First-principles data

Ca1 Mn1 O6 Sr2 (Pm) by r2SCAN+U => energy above the ground-state hull 134 meV per atom, N(E_F) 0.43 per eV per atom, bare Sommerfeld coefficient 10.2 mJ/(mol K²), theoretical density 4.54 g/cm3
Ag1 Ca2 Sn1 (P4/mmm) by r2SCAN => energy above the ground-state hull 58 meV per atom, atomization energy per atom 3.11 eV/atom, N(E_F) 0.39 per eV per atom, bare Sommerfeld coefficient 3.64 mJ/(mol K²), theoretical density 4.79 g/cm3, ΔE_f with SOC -0.538 eV/atom
VRh (P4/mmm), -1% uniaxial strain along [100] by PBEsol+DMFT => Sommerfeld coefficient γ 7.072 mJ/(mol K²)
Ac1 O6 Rh1 Ru1 (P312) by r2SCAN => energy above the ground-state hull 23 meV per atom, atomization energy per atom 5.39 eV/atom, N(E_F) 0.15 per eV per atom, bare Sommerfeld coefficient 3.06 mJ/(mol K²), theoretical density 6.97 g/cm3, ΔE_f with SOC -1.805 eV/atom
MoPt3 (Pm-3m), on the lattice of CrPt3 by PBEsol+DMFT => Sommerfeld coefficient γ 22.328 mJ/(mol K²)
Ca1 Co1 O1 S1 (P63mc) by r2SCAN => isochoric heat capacity C_V at T = 50 K 16.4 J/(mol K), isochoric heat capacity C_V at T = 100 K 42.8 J/(mol K), isochoric heat capacity C_V at T = 200 K 73.6 J/(mol K), isochoric heat capacity C_V at T = 298 K 86.0 J/(mol K), isochoric heat capacity C_V at T = 600 K 96.0 J/(mol K), isochoric heat capacity C_V at T = 1000 K 98.4 J/(mol K)
Si1 W1 (P4/nmm) by r2SCAN => entropy at 298.15 K 48.92 J/(mol K)
Hf1 Pd1 Zn1 (Cmcm) by r2SCAN => energy above the ground-state hull 0.0 meV per atom, atomization energy per atom 4.56 eV/atom, N(E_F) 0.46 per eV per atom, bare Sommerfeld coefficient 3.21 mJ/(mol K²), theoretical density 11.48 g/cm3, ΔE_f with SOC -0.585 eV/atom
Ge1 La5 Ni2 (I4/mcm) by r2SCAN => energy above the ground-state hull 34 meV per atom, atomization energy per atom 4.51 eV/atom, N(E_F) 0.72 per eV per atom, bare Sommerfeld coefficient 13.60 mJ/(mol K²), theoretical density 6.89 g/cm3
Mg1 Rh2 Si1 (Fm-3m) by PBEsol+DMFT => Sommerfeld coefficient γ 2.544 mJ/(mol K²)
SmAg2Ge2 (I4/mmm) by r2SCAN, harmonic => r2SCAN first phonon gap ω_top/ω_bottom (no gap = 1) 1.15, ZPVE (r²SCAN) 22.8 meV per atom, phonon entropy at 298 K calculated with r2SCAN 207.0 J/(mol K)
Ca1 In8 Li4 (I4/mmm) by r2SCAN => energy above the ground-state hull 42 meV per atom, atomization energy per atom 2.46 eV/atom, N(E_F) 0.34 per eV per atom, bare Sommerfeld coefficient 10.3 mJ/(mol K²), theoretical density 5.70 g/cm3
Ga1 Nb1 Ta2 (P4/mmm) by r2SCAN => energy above the ground-state hull 92 meV per atom, atomization energy per atom 6.49 eV/atom, N(E_F) 0.49 per eV per atom, bare Sommerfeld coefficient 4.60 mJ/(mol K²), theoretical density 12.7 g/cm3, ΔE_f with SOC -0.194 eV/atom
Ca3 Mg1 Zn3 (P21/m) by r2SCAN => energy above the ground-state hull 41 meV per atom, atomization energy per atom 1.97 eV/atom, N(E_F) 0.67 per eV per atom, bare Sommerfeld coefficient 10.99 mJ/(mol K²), theoretical density 2.97 g/cm3
Ba1 Hf1 Nb1 O6 Pb1 (I-4m2) by PBEsol+DMFT => Sommerfeld coefficient γ 13.91 mJ/(mol K²)
MgZn2S3 (Cmc21) by r2SCAN => vibrational entropy at 50 K 15.6 J/(mol K), vibrational entropy at 100 K 50.4 J/(mol K), vibrational entropy at 200 K 117.6 J/(mol K), vibrational entropy at 298 K 168.0 J/(mol K), vibrational entropy at 600 K 266.4 J/(mol K), vibrational entropy at 1000 K 342.0 J/(mol K)
Ba1 Cu1 N1 (P42/mmc) by r2SCAN => energy above the ground-state hull 99 meV per atom, atomization energy per atom 3.96 eV/atom, N(E_F) 0.15 per eV per atom, bare Sommerfeld coefficient 1.05 mJ/(mol K²), theoretical density 6.10 g/cm3
Au2 P2 Se6 (C2/m) by r2SCAN+rVV10 => energy above the ground-state hull 25 meV per atom, atomization energy per atom 3.15 eV/atom, N(E_F) 0.24 per eV per atom, bare Sommerfeld coefficient 5.7 mJ/(mol K²), theoretical density 6.25 g/cm3, ΔE_f with SOC -0.048 eV/atom
K4Np3ZrS8 (R-3m) by r2SCAN+rVV10 => energy above the ground-state hull 18 meV per atom, atomization energy per atom 4.95 eV/atom, N(E_F) 0.16 per eV per atom, bare Sommerfeld coefficient 6.1 mJ/(mol K²), theoretical density 4.91 g/cm3, ΔE_f with SOC -1.844 eV/atom
Al3 Cr4 (I4/mmm), (001) plane strained biaxially by -1.6% by PBEsol+DMFT => Sommerfeld coefficient γ 31.003 mJ/(mol K²)
Ac1 Ca1 O6 Os1 (P312) by r2SCAN => energy above the ground-state hull 33 meV per atom, atomization energy per atom 5.74 eV/atom, N(E_F) 0.55 per eV per atom, bare Sommerfeld coefficient 11.70 mJ/(mol K²), theoretical density 6.67 g/cm3, ΔE_f with SOC -2.325 eV/atom
Ca2 Pd1 Ru1 Sn4 (Amm2) by r2SCAN => energy above the ground-state hull 5 meV per atom, atomization energy per atom 4.02 eV/atom, N(E_F) 0.39 per eV per atom, bare Sommerfeld coefficient 7.36 mJ/(mol K²), theoretical density 7.01 g/cm3, ΔE_f with SOC -0.563 eV/atom
ordered Mg0.5Hg0.5O (R-3m) by r2SCAN, harmonic, at constant volume => r²SCAN-calculated harmonic lattice heat capacity C_v at 298 K 39.8 J/(mol K)
Rh7Sn (Fm-3m) by r2SCAN => energy above the ground-state hull 8 meV per atom, atomization energy per atom 5.30 eV/atom, N(E_F) 0.91 per eV per atom, bare Sommerfeld coefficient 17.12 mJ/(mol K²), theoretical density 12.11 g/cm3, ΔE_f with SOC -0.135 eV/atom
RhSn2 (I4/mcm) by PBEsol+DMFT => Sommerfeld coefficient γ 2.892 mJ/(mol K²)
Cd1 Ga1 Sb1 Se1 (R3m) by r2SCAN+rVV10 => vibrational entropy at 50 K 28.0 J/(mol K), vibrational entropy at 100 K 66.8 J/(mol K), vibrational entropy at 200 K 124.0 J/(mol K), vibrational entropy at 298 K 161.2 J/(mol K), vibrational entropy at 600 K 229.2 J/(mol K), vibrational entropy at 1000 K 280.0 J/(mol K)
Mg2RhIr (Cm) by r2SCAN => energy above the ground-state hull 31 meV per atom, atomization energy per atom 4.40 eV/atom, N(E_F) 0.28 per eV per atom, bare Sommerfeld coefficient 2.60 mJ/(mol K²), theoretical density 9.34 g/cm3, ΔE_f with SOC -0.396 eV/atom
non-crystalline 77HfO2–23TiO2 (mol%) by r2SCAN+rVV10 (remark: a learned potential made the glass) => phonon entropy at 300 K 2.35 k_B per atom, phonon zero-point energy 69.4 meV per atom
Be8 Mo3 Re1 (P3m1) by r2SCAN => energy above the ground-state hull 0.0 meV per atom, atomization energy per atom 4.94 eV/atom, N(E_F) 0.22 per eV per atom, bare Sommerfeld coefficient 6.4 mJ/(mol K²), theoretical density 7.42 g/cm3, ΔE_f with SOC -0.369 eV/atom
B1 Mn1 O3 (C2/c) by r2SCAN+U => vibrational entropy at 50 K 1.5 J/(mol K), vibrational entropy at 100 K 11.0 J/(mol K), vibrational entropy at 200 K 38.5 J/(mol K), vibrational entropy at 298 K 65.0 J/(mol K), vibrational entropy at 600 K 129.5 J/(mol K), vibrational entropy at 1000 K 186.5 J/(mol K)
Cu3 O6 Pt1 (P1) by r2SCAN+U => energy above the ground-state hull 102 meV per atom, N(E_F) 0.15 per eV per atom, bare Sommerfeld coefficient 3.5 mJ/(mol K²), theoretical density 7.88 g/cm3, ΔE_f with SOC -0.614 eV/atom
La1 Ni2 Sb1 Sn1 (P4/nmm) by r2SCAN => energy above the ground-state hull 109 meV per atom, atomization energy per atom 4.42 eV/atom, N(E_F) 0.69 per eV per atom, bare Sommerfeld coefficient 8.10 mJ/(mol K²), theoretical density 8.08 g/cm3, ΔE_f with SOC -0.611 eV/atom